{"compound": "Th₄Ni₂C₅", "space_group": "Pmmm", "method": "DFT-r2SCAN", "unit cell volume [Å³]": 174.6, "number of atoms in the cell": 11, "volume per atom [Å³]": 15.87}
{"compound": "iron platinum", "space_group": "Pm3̄m", "method": "DFT-PBEsol", "remark": "not the ground state", "volume of the conventional unit cell [Å³]": 27.31, "number of formula units Z": 1, "volume per atom [Å³]": 13.65}
{"compound": "MgSn₂PbO₄", "space_group": "I4mm", "method": "SevenNet-l3i5+D3(BJ) (machine-learned potential)", "unit cell volume (16 atoms) [Å³]": 288.9}
{"compound": "In2Hf7N8", "space_group": "R-3m", "method": "DFT-r2SCAN", "volume of the unit cell (hexagonal axes, 51 atoms) [Å³]": 683.9}
{"compound": "Ho₅CoBi₂", "space_group": "Pnma", "method": "r2SCAN+rVV10", "conventional cell volume (Z = 4) [Å³]": 842.9}
{"compound": "InGaO3", "space_group": "R32", "method": "DFT-PBEsol", "conventional cell volume (hexagonal axes) [Å³]": 336.4, "number of atoms in the cell": 30, "volume per atom [Å³]": 11.21}
{"compound": "CsErCdSe₃", "space_group": "Cmcm", "method": "DFT-PBEsol", "cell volume V [Å³]": 730.9, "number of formula units Z": 4, "volume per atom [Å³]": 30.45}
{"compound": "CuHgSI", "space_group": "Pna2₁", "method": "PET-OMat-S (machine-learned potential)", "volume of the conventional unit cell (Z = 4) [Å³]": 435.2, "volume per atom [Å³]": 27.20}
{"compound": "LiInNF", "space_group": "R3m", "method": "PBE+D3(BJ)", "volume of the unit cell (hexagonal axes, 12 atoms) [Å³]": 153.4}
{"compound": "KSrBi₂O₆", "space_group": "Pmn2₁", "method": "DFT-r2SCAN", "unit cell volume [Å³]": 300.2, "number of atoms in the cell": 20}
{"compound": "Mn₃Ga", "space_group": "Fm3̄m", "method": "PET-OMat-S (machine-learned potential)", "conventional cell volume (16 atoms) [Å³]": 192.9}
{"compound": "ZnC2O4", "space_group": "P21/c", "method": "r2SCAN+rVV10", "volume of the conventional unit cell [Å³]": 140.7, "number of formula units Z": 2}
{"compound": "In₆AlP₄As₃", "space_group": "R3m", "method": "PET-OMat-S (machine-learned potential)", "volume of the unit cell (hexagonal axes) [Å³]": 1129, "number of formula units Z": 3}
{"compound": "CaLa₂O₂", "space_group": "I4/mmm", "method": "r2SCAN+rVV10", "volume of the unit cell (10 atoms) [Å³]": 300.3}
{"compound": "Ca₄OF₆", "space_group": "P4₂/nmc", "method": "DFT-r2SCAN", "unit cell volume (22 atoms) [Å³]": 316.6}
{"compound": "CoPtCuAl₅", "space_group": "P4mm", "method": "DFT-r2SCAN", "unit cell volume (Z = 1) [Å³]": 110.2, "volume per atom [Å³]": 13.78}